Computed values

hexagonal Zr5Si3Sb (P6_3/mcm)
functional: r2SCAN
field gradient Vzz (Si): 1.87 ×10²¹ V/m²
field gradient's asymmetry (Si): 0.43
field gradient Vzz (Sb): 27.4 ×10²¹ V/m²
field gradient's asymmetry (Sb): 0.00
quadrupole coupling size (Sb): 360 MHz
highest NQR line (Sb): 108 MHz

monoclinic K3Ti2Br9 (P2_1)
functional: r2SCAN+U+rVV10 shifted to the HSE06 gap
theoretical onset above band gap: 0.07 eV
onset of direct absorption at 10 per μm: 3.88 eV
direct absorption at 589 nm: 0.00 per μm
efficiency of an ideal solar cell 0.5 μm thick by direct absorption: 5.7 %

orthorhombic ScRhSi (Pnma)
functional: r2SCAN
highest mode slope: 4.0 cm-1/GPa
highest mode Gruneisen parameter: 1.63
least Gruneisen parameter of modes from 50 cm-1: 1.1
bulk modulus: 158 GPa

orthorhombic Bi2CoO3(SO4) (Pbcm), (010) surface, BiO termination above 2 O
functional: r2SCAN+U+rVV10
filled surface states above valence top: 0.44 eV
empty surface states below conduction bottom: 0.45 eV
tensile surface stress averaged over directions: -0.5 N/m

tetragonal In8Ga3Sn4 (P-4m2)
functional: r2SCAN
mean Bader basin volume (In): 25.8 Å³
mean Bader basin volume (Ga): 20.6 Å³
mean Bader basin volume (Sn): 28.6 Å³

tetragonal GaSnSe2 (I4/mcm)
functional: HSE06
theoretical band gap: 0.0 eV

Zn6In3GaAl2S15 (P31m), (0001) surface
functional: r2SCAN+rVV10
surface energy: 0.3 J/m2

triclinic Ni2Mn3Ti(PO4)6 (P1)
functional: r2SCAN+U
elastic constant (C44): 58.8 GPa
elastic constant (C55): 61.5 GPa
elastic constant (C66): 34.7 GPa
elastic constant (C14): -0.2 GPa
elastic constant (C15): 5.4 GPa
elastic constant (C16): 1.8 GPa

rhombohedral Hf3Mn2Fe7 (R-3m)
functional: r2SCAN
formation energy: -0.1 eV/atom

rhombohedral EuIrGe2 (R-3m)
functional: MACE-MPA-0 (machine-learned potential)
shear modulus (Hill average): 28.82 GPa
Young's modulus (Hill average): 76.51 GPa
elastic constant C11: 150.5 GPa
elastic constant C12: 79.50 GPa
elastic constant C13: 45.61 GPa
elastic constant C33: 78.07 GPa

MgFeGa (I4mm)
functional: SevenNet-0 (machine-learned potential)
remark: not the ground state
shear modulus (Hill average): 30.63 GPa
Young's modulus (Hill average): 80.75 GPa
elastic constant C11: 85.07 GPa
elastic constant C12: 73.94 GPa
elastic constant C13: 58.45 GPa
elastic constant C33: 115.5 GPa

orthorhombic Mn3Rh5 (Amm2)
functional: r2SCAN
net magnetic moment: 0.4 μB/atom

Ti3Ga4 (I4/mmm)
functional: r2SCAN
field gradient Vzz (Ga): -7.54 ×10²¹ V/m²
field gradient's asymmetry (Ga): 0.37
quadrupole coupling size (Ga): 31.2 MHz
highest NQR line (Ga): 15.9 MHz

α-quartz SiO2 (P3221), S on O's site next to interstitial Li
functional: HSE06
remark: the host may rearrange around S_O–Li_i(0); the host may rearrange around S_O–Li_i(-1)
metastable transition level above valence band (0/-1): 5.43 eV
metastable transition level below conduction band (0/-1): 2.35 eV

Cu2CdSnS4 (Pmn21), In on Cd's site, in the growth that favours it most
functional: r2SCAN with HSE06 band edges
formation energy with Fermi level in mid gap: 0.23 eV

monoclinic LaCe2O4Br (P2/m)
functional: r2SCAN+U
energy above hull: 48 meV/atom
density: 5.96 g/cm³